First-principles data

Compound & Space group & Case & Theory & Result \\
\hline
ordered Ba$_{0.5}$Ca$_{0.5}$ScF$_5$ & I4/mmm & - & DFT (r2SCAN) & centroid of the Ba-projected phonon DOS 88 cm-1; centroid of the Ca-projected phonon DOS 246 cm-1; centroid of the Sc-projected phonon DOS 295 cm-1; centroid of the F-projected phonon DOS 292 cm-1 \\
Eu$_2$GeB$_2$O$_8$ & Pbcn & (100) surface, terminated by O over B & DFT (r2SCAN) & outward shift δz of outer O atoms with respect to mid-slab -0.24 Å \\
ordered Hf$_{0.75}$Ti$_{0.25}$O$_2$ & R$\bar{3}$m & under 8 GPa pressure & MACE-MPA-0+D3(BJ) (machine-learned potential) & mean atomic volume 10 Å³ per atom \\
SrHf(AsO$_4$)$_2$ & C2/m & (001) surface, terminated by a half layer of Sr over O & DFT (r2SCAN) & unoccupied surface-state position below the conduction band edge 0.29 eV; direction-averaged surface stress (tensile positive) -0.6 N/m \\